{"compound": "orthorhombic AlCd₂AgS₄", "space_group": "Pmn2₁", "system": "(110) facet, against: CdS", "method": "band alignment in DD-RSH-CAM (as a correction to r2SCAN)", "barrier for electrons from CdS by DD-RSH-CAM [eV]": 0.41, "barrier for holes from CdS by DD-RSH-CAM [eV]": 0.10, "limiting barrier from CdS by DD-RSH-CAM [eV]": 0.10}